Computed values

- aluminium thiophosphate (AlPS4) (C2/m, no. 12): r2SCAN+rVV10 computed monolayer band gap 2.55 eV, computed minimum direct band gap of the monolayer 2.64 eV
- C13H10Ag3As2NO5 (P-1, no. 2): HSE computed monolayer band gap 3.53 eV
- SrTcBr6 (C2/m, no. 12): HSE computed monolayer band gap 2.76 eV
- PbGe2Br6 (C2/m, no. 12): HSE computed monolayer band gap 3.19 eV